Computed values

## PtGeO4 (C2/m), at 300 kelvin
r2SCAN+rVV10 results
frequency at which the normalised accumulated lattice thermal conductivity reaches 50%: 83 cm-1
frequency at which the normalised accumulated lattice thermal conductivity reaches 90%: 196 cm-1

## RbZr2(PO4)3 (R-3c), at 300 kelvin
r²SCAN results
frequency at which the normalised accumulated lattice thermal conductivity reaches 50%: 105 cm-1